DFT results

formula, space group, theory, result
Ca1 O2 Ti1, P-6m2, r²SCAN+U, unit cell volume 92.96 Å³; number of formula units Z 2
Mo1 Nb1 S3 Se1, Pm, rVV10, unit cell volume 118.9 Å³; number of formula units Z 1
Al1 Zn1 Zr2, Cmmm, r2SCAN, unit cell volume 150.3 Å³; number of formula units Z 2
PtS2, Fd-3m, PBEsol, unit cell volume (48 atoms) 990.0 Å³
Cr1 S8 Sb3, R-3m, r²SCAN+rVV10, unit cell volume (hexagonal axes) 800.2 Å³; number of formula units Z 3
Pt1 Ta5, Cmmm, EAM (force field), unit cell volume (Z = 2) 214.2 Å³; volume per atom 17.85 Å³
Al2 Ca2 Mg1 Tl4, P1, PET-OMAD-S (machine-learned potential), unit cell volume 221.0 Å³; number of formula units Z 1
C1 Ge1 Y2, R-3m, LDA, "unit cell volume (hexagonal axes, 12 atoms) 234.3 Å³"
TaMo7, P4/mmm, PBEsol, unit cell volume (8 atoms) 124.6 Å³
Ba2AgAuZn, P21/m, r2SCAN, unit cell volume 318.2 Å³; number of formula units Z 2
K3 O4 Sb1, P2/c, MACE-MPA-0+D3(BJ) (machine-learned potential), unit cell volume (Z = 2) 261.4 Å³
ordered Hg0.5Zn0.5S, P3m1, PW91, unit cell volume 92.25 Å³; number of atoms in the cell 4; volume per atom 23.06 Å³
Li2 Lu1 Na1 P2, P-3m1, r²SCANh, unit cell volume 102.5 Å³; number of formula units Z 1
brookite (TiO2), -, PBEsol, unit cell volume (24 atoms) 256.7 Å³
Li1 O4 Sc1 Zr1, P2_1, r2SCAN, unit cell volume (28 atoms) 333.5 Å³
antiperovskite Ca3SnO, Pm-3m, PBEsol, unit cell volume (5 atoms) 109.2 Å³